We ran r²SCAN+rVV10 on BiPd2Te [P-6m2] and found that its volume is 21.9 Å³ per atom. When MnO7P2Zn [P21/c] is calculated with r²SCAN+U, the volume is 11.4 Å³ per atom. We ran GGA-PBEsol on Pt2RhSn4 [R-3m] and found that its volume is 20.6 Å³ per atom. We ran r²SCAN on B2CRh2Y [I4/mmm] and found that its volume is 12.2 Å³ per atom. We ran r²SCAN on In4Mg15Sn [P4/mmm] and found that its volume is 22.2 Å³ per atom. When pyrite-type MgO2 (uniaxial strain ε = -1.5% along [001]) is calculated with WC, the volume is 9.5 Å³ per atom. We ran r²SCAN on Cl6CsK2Rh [R-3] (pressure: 6 GPa) and found that its volume is 24.4 Å³ per atom. We ran r²SCAN on rock salt HRh and found that its volume is 8.1 Å³ per atom. We ran PET-MAD-S 1.6 (machine-learned potential) on InRu3Zr2 [P4/mmm] and found that its volume is 17.1 Å³ per atom. We ran r²SCAN+rVV10 on Cd3SnZn2 [P4/mmm] and found that its volume is 19.9 Å³ per atom. When Al2InNSb2 [Cm] is calculated with HISS, the volume is 22.8 Å³ per atom. When LiSiNO [Pmmn] is calculated with MACE-MPA-0 (machine-learned potential), the volume is 8.0 Å³ per atom.